Q: What does r2SCAN give for Pt₈In₂Bi (space group P4/mmm, tetragonal)?
A: The real relative permittivity (n² − k²) at 633 nm is -12 and the dielectric loss factor ε″ at 633 nm wavelength is 35.

Q: What does r2SCAN give for Pd₅AgAu₂ (space group Pbam, orthorhombic)?
A: The real relative permittivity (n² − k²) at 633 nm is -9.6 and the dielectric loss factor ε″ at 633 nm wavelength is 17.

Q: What does r2SCAN give for HfPdIn₅ (space group P4/mmm, tetragonal)?
A: The real relative permittivity (n² − k²) at 633 nm is -3.6 and the dielectric loss factor ε″ at 633 nm wavelength is 25.

Q: What does r2SCAN give for Ti₇VN₈ (space group Fm-3m, cubic)?
A: The real relative permittivity (n² − k²) at 633 nm is -11 and the dielectric loss factor ε″ at 633 nm wavelength is 6.3.